CaCoZn₃ (Pm3̄m, No. 221), pressurized to 15 GPa | PBEsol+DMFT | electronic heat capacity coefficient γ 4.735 mJ/(mol K²)
Ta2PtTe6 (C2/m) | r2SCAN+rVV10 | energy above hull 31 meV/atom | cohesive energy 4.60 eV/atom | states at Fermi level 0.49 per eV per atom | unenhanced Sommerfeld coefficient 10.44 mJ/(mol K²) | density 8.92 g/cm³ | formation energy with spin-orbit coupling -0.393 eV/atom
LaHfO2(AsO4) (P-1) | PET-MAD, harmonic, on a structure that the potential relaxed and DFT didn't | ratio of the lowest phonon gap's upper edge to its lower (1 if there is no gap) by a learned potential 1 | zero-point energy by a learned potential 68.1 meV per atom | vibrational entropy at 298 K by a learned potential 182.7 J/(mol K)
CaLaPTe (R3m, No. 160) | PET-OMAD-S (machine-learned potential) | entropy at 298.15 K 149.56 J/(mol K)
P₂TeO₇ (P1̄, No. 2) | r2SCAN+rVV10 | vibrational entropy (50 K) 14 J/(mol K) | vibrational entropy (100 K) 45 J/(mol K) | vibrational entropy (200 K) 111 J/(mol K) | vibrational entropy (298 K) 168 J/(mol K) | vibrational entropy (600 K) 300 J/(mol K) | vibrational entropy (1000 K) 415 J/(mol K); vs experimental value: P2TeO7 (phase not stated): standard entropy 174 J/(mol K) (298 K)
La₁₂Co₅Au (C2/m, No. 12) | DFT-r2SCAN | energy above hull 98 meV/atom | cohesive energy 4.18 eV/atom | states at Fermi level 0.67 per eV per atom | unenhanced Sommerfeld coefficient 28.3 mJ/(mol K²) | density 7.04 g/cm³ | formation energy with spin-orbit coupling -0.060 eV/atom
Ta3Fe (Pm-3n) | DFT-r2SCAN | energy above hull 65 meV/atom | cohesive energy 7.12 eV/atom | states at Fermi level 0.67 per eV per atom | unenhanced Sommerfeld coefficient 6.32 mJ/(mol K²) | density 15.1 g/cm³ | formation energy with spin-orbit coupling 0.014 eV/atom
AgIn with Ni on 4 of 10 Ag sites | DFT-r2SCAN (remark: it fails the test of stability) | volume change on forming from the elements -6.32 % | heat of formation -0.0405 eV/atom | energy above competing phases 0.0994 eV/atom
Sc₅HfZn₄ (P4/mmm, No. 123) | DFT-r2SCAN | energy above hull 27 meV/atom | cohesive energy 3.55 eV/atom | states at Fermi level 0.82 per eV per atom | unenhanced Sommerfeld coefficient 19.3 mJ/(mol K²) | density 5.68 g/cm³ | formation energy with spin-orbit coupling -0.308 eV/atom
AgOF₂ (C2, No. 5) | r2SCAN+rVV10 | isochoric heat capacity (50 K) 30.4 J/(mol K) | isochoric heat capacity (100 K) 54.4 J/(mol K) | isochoric heat capacity (200 K) 78.0 J/(mol K) | isochoric heat capacity (298 K) 86.4 J/(mol K) | isochoric heat capacity (600 K) 94.4 J/(mol K) | isochoric heat capacity (1000 K) 97.6 J/(mol K)
LiBaPO₄ (lithium barium phosphate) (P6₃, No. 173) | r2SCAN, harmonic, at constant volume | harmonic heat capacity at 298 K by r2SCAN 119.7 J/(mol K)
W₄Al₃B₄ (Immm, No. 71) | r2SCAN+rVV10, quasi-harmonic to first order, at constant pressure, with the electrons' part, if any | heat capacity at constant pressure at 300 K by r2SCAN 213 J/(mol K)
Ruddlesden-Popper Ba₂ZrO₄ | DFT-r2SCAN | vibrational entropy (50 K) 20.3 J/(mol K) | vibrational entropy (100 K) 63.7 J/(mol K) | vibrational entropy (200 K) 140.0 J/(mol K) | vibrational entropy (298 K) 196.0 J/(mol K) | vibrational entropy (600 K) 308.0 J/(mol K) | vibrational entropy (1000 K) 394.8 J/(mol K)
LaMgRh (Pnma, No. 62) | DFT-r2SCAN | energy above hull 0.0 meV/atom | cohesive energy 4.31 eV/atom | states at Fermi level 0.50 per eV per atom | unenhanced Sommerfeld coefficient 3.57 mJ/(mol K²) | density 6.52 g/cm³
Nd₂Fe₂O₃Se₂ (I4/mmm, No. 139) | DFT-r2SCAN | isochoric heat capacity (50 K) 58.5 J/(mol K) | isochoric heat capacity (100 K) 120.6 J/(mol K) | isochoric heat capacity (200 K) 176.4 J/(mol K) | isochoric heat capacity (298 K) 198.9 J/(mol K) | isochoric heat capacity (600 K) 216.9 J/(mol K) | isochoric heat capacity (1000 K) 221.4 J/(mol K)
Hf₂BBi (P6₃/mmc, No. 194) | DFT-r2SCAN | energy above hull 0.0 meV/atom | cohesive energy 5.86 eV/atom | states at Fermi level 0.47 per eV per atom | unenhanced Sommerfeld coefficient 4.44 mJ/(mol K²) | density 12.47 g/cm³ | formation energy with spin-orbit coupling -0.556 eV/atom
Sr₂HfNbO₆ (P4/mmm, No. 123) | DFT-r2SCAN | energy above hull 42 meV/atom | cohesive energy 6.67 eV/atom | states at Fermi level 0.13 per eV per atom | unenhanced Sommerfeld coefficient 3.0 mJ/(mol K²) | density 6.63 g/cm³ | formation energy with spin-orbit coupling -3.331 eV/atom
Hf₃NbMn₈ (P3m1, No. 156) | DFT-r2SCAN | energy above hull 0.0 meV/atom | cohesive energy 4.44 eV/atom | states at Fermi level 0.52 per eV per atom | unenhanced Sommerfeld coefficient 14.6 mJ/(mol K²) | density 9.47 g/cm³ | formation energy with spin-orbit coupling -0.162 eV/atom
Ti₂GaGe₃, (010) slab, thickness t ≈ 11 Å (ordered-cell indices), Zr substitution at the outermost Ti sites | PBEsol+DMFT | electronic heat capacity coefficient γ 8.778 mJ/(mol K²)
TlFeCrS₃ (P2₁/m, No. 11) | DFT-r2SCAN | energy above hull 23 meV/atom | cohesive energy 3.93 eV/atom | states at Fermi level 0.13 per eV per atom | unenhanced Sommerfeld coefficient 1.80 mJ/(mol K²) | density 5.38 g/cm³ | formation energy with spin-orbit coupling -0.717 eV/atom
HfTaMn (I4mm, No. 107) | DFT-r2SCAN | energy above hull 112 meV/atom | cohesive energy 5.84 eV/atom | states at Fermi level 0.84 per eV per atom | unenhanced Sommerfeld coefficient 5.94 mJ/(mol K²) | density 13.93 g/cm³ | formation energy with spin-orbit coupling 0.002 eV/atom
K₄NaCe₃S₈ (R3̄m, No. 166) | r2SCAN+rVV10 | energy above hull 13 meV/atom | cohesive energy 4.56 eV/atom | states at Fermi level 0.92 per eV per atom | unenhanced Sommerfeld coefficient 34.6 mJ/(mol K²) | density 3.32 g/cm³
Sc3N (R-3m) | a learned potential, harmonic, on a structure that the potential relaxed and DFT didn't | ratio of the lowest phonon gap's upper edge to its lower (1 if there is no gap) by a learned potential 1.04 | zero-point energy by a learned potential 51.7 meV per atom | vibrational entropy at 298 K by a learned potential 90.8 J/(mol K)
Ti₃SnCN (P3̄m1, No. 164) | DFT-r2SCAN | energy above hull 38 meV/atom | cohesive energy 6.10 eV/atom | states at Fermi level 0.46 per eV per atom | unenhanced Sommerfeld coefficient 6.54 mJ/(mol K²) | density 6.16 g/cm³ | formation energy with spin-orbit coupling -1.144 eV/atom